DFT results

We ran r2SCAN+U+rVV10 on Cl6CoKSc (C2, #5) and found that its NN Co–Cl separation is 2.45 angstrom, its NN Sc–Cl separation is 2.49 angstrom and its NN K–Cl separation is 3.07 angstrom.

We ran r2SCAN+rVV10 on Tl2CaThSe4 (P2/m) and found that its NN Th–Se separation is 2.87 angstrom, its NN Ca–Se separation is 2.97 angstrom and its NN Tl–Se separation is 3.27 angstrom.

We ran DFT (r2SCAN) on KAlP2S7 (C2) and found that its NN P–S separation is 2.02 angstrom, its NN Al–S separation is 2.41 angstrom and its NN K–S separation is 3.38 angstrom.

We ran DFT (r2SCAN) on Al4Co2IrNi (R-3m, #166) and found that its NN Co–Al separation is 2.46 angstrom, its NN Ni–Al separation is 2.48 angstrom and its NN Ir–Al separation is 2.53 angstrom.

We ran r2SCAN+rVV10 on Ag2Br6LiY (R-3, #148) and found that its NN Li–Br separation is 2.73 angstrom, its NN Ag–Br separation is 2.79 angstrom and its NN Y–Br separation is 2.80 angstrom.

When Ba3Rh4Zn2 (C2/m, #12) is calculated with DFT (r2SCAN), the Rh–Rh nearest-neighbor distance is 2.55 angstrom, the NN Rh–Zn separation is 2.58 angstrom and the NN Ba–Rh separation is 2.96 angstrom.

When Ba2O32Ta15 (R-3, #148) is calculated with DFT (r2SCAN), the NN Ta–O separation is 1.90 angstrom and the NN Ba–O separation is 2.91 angstrom.

We ran DFT (r2SCAN) on F6PmRb3 (P21/c, #14) and found that its NN Pm–F separation is 2.26 angstrom and its NN Rb–F separation is 2.72 angstrom.

When Cl10K4ORu2 (I4/mmm, #139) is calculated with r2SCAN+rVV10, the NN Ru–O separation is 1.78 angstrom, the NN Ru–Cl separation is 2.32 angstrom and the NN K–Cl separation is 3.15 angstrom.

We ran DFT (r2SCAN) on CsGaMo2O8 (P-3m1, #164) and found that its NN Mo–O separation is 1.72 angstrom, its NN Ga–O separation is 1.95 angstrom and its NN Cs–O separation is 3.28 angstrom.

When P4ScY3 (P2/c, #13) is calculated with DFT (r2SCAN), the NN Sc–P separation is 2.73 angstrom and the NN Y–P separation is 2.79 angstrom.

We ran DFT (r2SCAN) on IrRhW2 (Pmmm, #47) and found that its W–W nearest-neighbor distance is 2.74 angstrom and its NN Rh–Ir separation is 2.75 angstrom.

When LaPd3Y6 (Cmc21, #36) is calculated with DFT (r2SCAN), the NN Y–Pd separation is 2.74 angstrom and the NN La–Pd separation is 2.81 angstrom.

We ran DFT (r2SCAN) on NiSrZn11 (C2/m, #12) and found that its NN Ni–Zn separation is 2.50 angstrom, its Zn–Zn nearest-neighbor distance is 2.50 angstrom and its NN Sr–Zn separation is 3.18 angstrom.

We ran r2SCAN+rVV10 on C9H15N3O6S (P-1, #2) and found that its NN H–O separation is 0.98 angstrom, its NN H–N separation is 1.03 angstrom, its NN C–H separation is 1.08 angstrom, its NN C–O separation is 1.24 angstrom, its NN C–N separation is 1.36 angstrom and its C–C nearest-neighbor distance is 1.37 angstrom.

When CrO8Pa2Pb (Cmmm, #65) is calculated with DFT (r2SCAN), the NN Cr–O separation is 1.98 angstrom, the NN Pa–O separation is 2.13 angstrom and the NN Pb–O separation is 2.27 angstrom.